DFT results

SnCuNb [Pnma, orthorhombic] / r2SCAN+SOC (remark: doubtful: it includes the strain energy of another functional's geometry) / ΔHf -0.05 eV/atom
BaAg2Al2 [I4/mmm] / LDA (remark: doubtful: it includes the strain energy of another functional's geometry) / ΔHf -0.25 eV/atom
lithium gallium oxide (LiGaO2) [Pna21, orthorhombic] / rVV10 / ΔHf -2.15 eV/atom
Rh2SrAs2 [P3221, trigonal] / r²SCAN / ΔHf -0.90 eV/atom
Sc6Y2O [Fm-3m, cubic] / PBEsol / ΔHf -0.60 eV/atom
ScSi2NbO8 [I-4, tetragonal] / LDA (remark: doubtful: it includes the strain energy of another functional's geometry) / ΔHf -3.25 eV/atom
Ga4Ag2Zr3 [C2/m, monoclinic] / r²SCAN / ΔHf -0.44 eV/atom
PdPt2B [Imma, orthorhombic] / r2SCAN+SOC (remark: doubtful: it includes the strain energy of another functional's geometry) / ΔHf -0.18 eV/atom
AgPd12B4 [Im-3, cubic] / r²SCAN / ΔHf -0.19 eV/atom
B6Bi [R-3m] / PBEsol / ΔHf 0.18 eV/atom
In3GaAs3P [P4/mmm] / r²SCAN / ΔHf -0.09 eV/atom
BaNa2Cs2F7 [C2/m, monoclinic] / r²SCAN / ΔHf -2.98 eV/atom
Pb0.933Ru0.067Te [Fm-3m], random alloy / r2SCAN+rVV10 / ΔHf -0.40 eV/atom
hafnium phosphide (HfP) [P-6m2, hexagonal] / PBEsol / ΔHf -1.16 eV/atom
Mg2GeSiAs4 [I-4] / r2SCAN+rVV10 / ΔHf -0.38 eV/atom
Cs2MoC2O4S5 [Pna21] / r²SCAN / ΔHf -1.12 eV/atom
Ti2Nb2CN2 [Imm2, orthorhombic] / r2SCAN+SOC / ΔHf -1.24 eV/atom
C7H7NO5S [P-1] / r2SCAN+rVV10 / ΔHf -0.32 eV/atom
CuHfGe [Pnma, orthorhombic] / r²SCAN / ΔHf -0.53 eV/atom
TlBa2PuF8 [I-4m2] / r²SCAN / ΔHf -3.78 eV/atom
Au3LaGe [Cm, monoclinic] / r²SCAN / ΔHf -0.62 eV/atom
TaIrTi6Sr16O32 [P4/mmm, tetragonal] / r2SCANh / ΔHf -3.23 eV/atom
ZnCo5Mg2B2 [P4/mbm, tetragonal] / r²SCAN / ΔHf -0.10 eV/atom
SrNaSb [F-43m, cubic] / r²SCAN / ΔHf -0.98 eV/atom